DFT results

Sb<sub>2</sub>Sn<sub>2</sub>Te<sub>5</sub> (space group #12) by r2SCAN+rVV10 -> unit cell volume (Z = 2) 591.1 Å³, volume per atom 32.84 Å³
S<sub>5</sub>Se<sub>3</sub>Sn<sub>4</sub> (space group #8) by DFT-PBEsol -> unit cell volume (24 atoms) 584.3 Å³, volume per atom 24.35 Å³
KSrSb (space group P4/nmm) by r2SCAN+rVV10 -> unit cell volume (6 atoms) 259.5 Å³, volume per atom 43.25 Å³
GeC (space group P-6m2) by DFT-PBE -> unit cell volume 22.68 Å³, number of formula units Z 1
Al<sub>8</sub>S<sub>2</sub>Se<sub>3</sub>Te<sub>3</sub> (space group #6) by r2SCAN+D3(BJ) -> unit cell volume 422.7 Å³, number of formula units Z 1, volume per atom 26.42 Å³
Co5Pd (space group Amm2) by DFT-PBEsol -> unit cell volume (Z = 4) 267.9 Å³
tetragonal InSe<sub>2</sub>Tl (space group #140) by DFT (LDA) -> unit cell volume 415.5 Å³, number of atoms in the cell 16
Ag<sub>9</sub>Cu (space group #12) by PET-OMAD-S (machine-learned potential) -> unit cell volume 322.5 Å³, number of atoms in the cell 20